Compound  Space group  Theory  Remark  Result
wolframite-type scandium niobate  -  MACE-MPA-0 (machine-learned potential)  -  volume of the conventional unit cell (12 atoms) 144.8 Å³
V3Cu5  Amm2  r²SCAN  doubtful  volume of the conventional unit cell 200.5 Å³; number of atoms in the cell 16; volume per atom 12.53 Å³
Ag2LiSbSe4  I-42m  HSEsol  -  volume of the conventional unit cell 420.9 Å³; number of formula units Z 2; volume per atom 26.30 Å³
NaCd2InS4  I-42m  HSE  -  volume of the conventional unit cell (Z = 2) 417.8 Å³
In2AsN  Cm  GGA-PBEsol  -  volume of the conventional unit cell (Z = 6) 500.9 Å³; volume per atom 20.87 Å³
SrVO3  P21/m  r²SCAN+U  -  volume of the conventional unit cell (Z = 2) 151.5 Å³
CaCeF6  P42/m  r²SCAN  -  volume of the conventional unit cell 226.6 Å³; number of formula units Z 2; volume per atom 14.16 Å³
TiVSbO6  P42nm  r²SCAN+U  -  volume of the conventional unit cell (Z = 2) 195.3 Å³; volume per atom 10.85 Å³
CoCu4Al5  C2/m  GGA-PBEsol  -  volume of the conventional unit cell (Z = 2) 266.0 Å³
FeRh2Al  P4/mmm  PET-OMat-S (machine-learned potential)  -  volume of the conventional unit cell 54.19 Å³; number of formula units Z 1
Hf2Nb2CN3  P4mm  HSE  -  volume of the conventional unit cell (Z = 1) 89.96 Å³
SnNb2O6 (tin niobate)  C2/c  PET-OMat-S (machine-learned potential)  -  volume of the conventional unit cell 492.2 Å³; number of formula units Z 4